Calculated properties

Formula  Space group  Method  Remark  Result
TiCuIrAl  F-43m  DFT (PBEsol)  -  volume of the unit cell (Z = 4) 220.2 Å³
RaTl2Po2  R-3m  HSE06+D3  -  volume of the unit cell (hexagonal axes, 15 atoms) 591.6 Å³
PdFe4Cr  F-43m, No. 216  rVV10  doubtful  volume of the unit cell (Z = 4) 301.9 Å³; volume per atom 12.58 Å³
GaNaTe2  R-3m, No. 166  PET-OMat-S (machine-learned potential)  -  volume of the unit cell (hexagonal axes, Z = 3) 341.9 Å³
AgNb6Ta  Pm-3, No. 200  r2SCAN+SOC  -  volume of the unit cell 145.0 Å³; number of atoms in the cell 8; volume per atom 18.12 Å³
SrBaGe  Pnma, No. 62  r2SCAN meta-GGA  -  volume of the unit cell 437.6 Å³; number of atoms in the cell 12
CdBaAsF  P4/nmm, No. 129  r2SCAN meta-GGA  -  volume of the unit cell (8 atoms) 187.6 Å³
Ga2PtSiS6  P4_2/m, No. 84  r2SCAN+rVV10  -  volume of the unit cell (Z = 4) 806.4 Å³
RhAu7  Fm-3m, No. 225  OFR2  -  volume of the unit cell (Z = 4) 533.9 Å³
hcp Cu  P6_3/mmc, No. 194  DFT-LDA  -  volume of the unit cell 22.00 Å³; number of atoms in the cell 2; volume per atom 11.00 Å³
Cu3Au-type InNi3  -  r2SCAN meta-GGA  -  volume of the unit cell (4 atoms) 50.60 Å³; volume per atom 12.65 Å³
AgVZr  P4/nmm, No. 129  PET-OMat-S (machine-learned potential)  -  volume of the unit cell 108.7 Å³; number of atoms in the cell 6
SrAgBiS3  P21/m  HSE06 hybrid DFT  -  volume of the unit cell (Z = 2) 297.7 Å³
InAl3PAs3  Amm2, No. 38  GFN1-xTB (tight binding)  -  volume of the unit cell 361.2 Å³; number of atoms in the cell 16
SnAg2Ni5  I4/mmm, No. 139  DFT (PBEsol)  -  volume of the unit cell (16 atoms) 207.2 Å³
HgCdSSe  P3m1, No. 156  Stillinger-Weber (force field)  -  volume of the unit cell 105.7 Å³; number of formula units Z 1
β-Ti4Bi2O11  -  PET-OMat-S (machine-learned potential)  -  volume of the unit cell (34 atoms) 428.0 Å³; volume per atom 12.59 Å³
Cr4Ti4C3N  I4mm, No. 107  r2SCAN meta-GGA  -  volume of the unit cell (24 atoms) 256.4 Å³; volume per atom 10.68 Å³
Ca4Co2NiPtN4  Fmmm  r2SCAN meta-GGA  -  volume of the unit cell 721.7 Å³; number of formula units Z 4
Nb5ZrC5  C2/m, No. 12  r2SCAN meta-GGA  -  volume of the unit cell 273.7 Å³; number of formula units Z 2
ZnCd3Se3Te  Pm, No. 6  DFT (PBEsol)  -  volume of the unit cell 224.2 Å³; number of formula units Z 1; volume per atom 28.03 Å³
CsRbSnCl6  F-43m  optB88-vdW  -  volume of the unit cell (36 atoms) 1066 Å³
Y4PtS2  Cmcm  r2SCAN+rVV10  -  volume of the unit cell 660.2 Å³; number of formula units Z 4; volume per atom 23.58 Å³
SrLi2I4  Pnma, No. 62  r2SCAN+rVV10  -  volume of the unit cell (28 atoms) 918.1 Å³; volume per atom 32.79 Å³
Cd2ZnV  P4/mmm, No. 123  r2SCAN meta-GGA  -  volume of the unit cell (4 atoms) 67.89 Å³
Zr2I2BrCl  P1, No. 1  vdW-DF3-opt1  -  volume of the unit cell (12 atoms) 341.8 Å³
ZrMg3Sc2  P4/mmm, No. 123  r2SCAN meta-GGA  -  volume of the unit cell (Z = 1) 136.6 Å³
In2Ag2MgSr  P-3m1, No. 164  PET-OMat-S (machine-learned potential)  -  volume of the unit cell 152.9 Å³; number of atoms in the cell 6; volume per atom 25.48 Å³
Be2SnPbAs4  I-4  r2SCAN meta-GGA  -  volume of the unit cell 365.1 Å³; number of atoms in the cell 16
rhombohedral Nb2PbO6  R3m, No. 160  r2SCAN meta-GGA  -  volume of the unit cell (hexagonal axes) 1115 Å³; number of formula units Z 9
BBi  P-1, No. 2  r2SCAN+rVV10  -  volume of the unit cell (Z = 36) 1572 Å³
Pt3ZrS5Te3  P3m1  BEEF-vdW  -  volume of the unit cell 289.4 Å³; number of formula units Z 1